Calculated properties

Hg3SnO2F6 (P-3m1, #164)
functional: HSE06+D3
volume of the unit cell (12 atoms): 213.2 Å³

Sc2AlN3 (P3m1)
functional: DFT (PBEsol)
volume of the unit cell (6 atoms): 77.68 Å³
volume per atom: 12.95 Å³

LiMg4RhF12 (I41md, #109)
functional: r2SCAN meta-GGA
cell volume: 791.3 Å³
number of formula units Z: 4

Sc3AlN (Pm-3m, #221)
functional: r2SCAN meta-GGA
volume of the unit cell (Z = 1): 85.40 Å³

Rb2Sb2STe2Se (P1)
functional: DFT (PBEsol)
cell volume V: 297.5 Å³
number of formula units Z: 1

Sr2Zn2InGa5 (C2, #5)
functional: r2SCAN meta-GGA
unit-cell volume: 427.8 Å³
number of formula units Z: 2

ZrGeS3Se (Cmc21, #36)
functional: r²SCAN+rVV10
volume of the conventional unit cell: 538.7 Å³
number of formula units Z: 4

ErHS (P-6m2, #187)
functional: r2SCAN meta-GGA
volume of the conventional unit cell: 43.59 Å³
number of atoms in the cell: 3

La2S3 (Pnma)
functional: PBE0
conventional cell volume (20 atoms): 500.2 Å³

B2 RuSi
functional: SevenNet-l3i5 (machine-learned potential)
cell volume V (2 atoms): 25.41 Å³

LaPdGa2Si (I4mm, #107)
functional: r2SCAN meta-GGA
unit cell volume (Z = 2): 194.4 Å³

Ag (Fm-3m, #225)
functional: DFT (PBEsol)
cell volume V: 66.43 Å³
number of atoms in the cell: 4

Ti2SnGeO8 (Cmm2, #35)
functional: WC
conventional cell volume (24 atoms): 258.2 Å³

Sr3CaNb2O9 (P-3m1, #164)
functional: MACE-MPA-0+D3(BJ) (machine-learned potential)
unit-cell volume (Z = 1): 216.3 Å³

Zr3GeP (Cmcm, #63)
functional: PET-OMAD-S (machine-learned potential)
volume of the unit cell (20 atoms): 391.0 Å³
volume per atom: 19.55 Å³

CaPtTe (I41md)
functional: PET-OMat-S (machine-learned potential)
unit cell volume (Z = 4): 305.4 Å³

Ba7RhTa16O48 (C2/m, #12)
functional: r²SCANh
volume of the unit cell: 2179 Å³
number of atoms in the cell: 144
volume per atom: 15.13 Å³

hexagonal GeSb4Te7
functional: r²SCAN+rVV10
volume of the conventional unit cell (Z = 1): 379.9 Å³
volume per atom: 31.66 Å³

CuNb3O8 (P21/c)
functional: DFT (PBEsol)
unit-cell volume: 547.2 Å³
number of atoms in the cell: 48

Si2O3H2 (R-3, #148)
functional: rev-vdW-DF2
volume of the conventional unit cell (hexagonal axes): 1045 Å³
number of formula units Z: 12

Cd4Te3Se (Pmm2, #25)
functional: r2SCAN meta-GGA
unit cell volume: 268.3 Å³
number of atoms in the cell: 8
volume per atom: 33.54 Å³

La2Zn2SiGe (C2221)
functional: MACE-MPA-0 (machine-learned potential)
cell volume: 550.8 Å³
number of formula units Z: 4

Cs2Br2Cl3F (P3m1, #156)
functional: r2SCAN meta-GGA
unit cell volume: 362.1 Å³
number of atoms in the cell: 8

Hf4N (Pm-3m, #221)
functional: TM
cell volume V: 89.39 Å³
number of formula units Z: 1

BaUTe4 (C2/m)
functional: MACE-MPA-0 (machine-learned potential)
cell volume V: 840.1 Å³
number of formula units Z: 4
volume per atom: 35.01 Å³

SnSi3O8 (C2, #5)
functional: SevenNet-l3i5+D3(BJ) (machine-learned potential)
volume of the unit cell: 352.0 Å³
number of atoms in the cell: 24

ZrSnO3 (R-3, #148)
functional: r²SCAN+rVV10
cell volume V (hexagonal axes, Z = 6): 516.9 Å³
volume per atom: 17.23 Å³

SnGe3O8 (Pmmm)
functional: DFT (PBE)
unit cell volume (12 atoms): 126.0 Å³
volume per atom: 10.50 Å³

KInS2 (R-3m, #166)
functional: r²SCAN+rVV10
unit cell volume (hexagonal axes, 12 atoms): 283.3 Å³
volume per atom: 23.61 Å³

Hf2Mo2C3 (R3m, #160)
functional: PET-MAD-S 1.6 (machine-learned potential)
cell volume V (hexagonal axes): 263.0 Å³
number of atoms in the cell: 21
volume per atom: 12.52 Å³

ScPu2Cl6 (C2/m, #12)
functional: r²SCAN+rVV10
volume of the conventional unit cell (Z = 2): 467.3 Å³

NaLiCo3S4 (P3m1, #156)
functional: r²SCAN+rVV10
unit-cell volume: 158.0 Å³
number of atoms in the cell: 9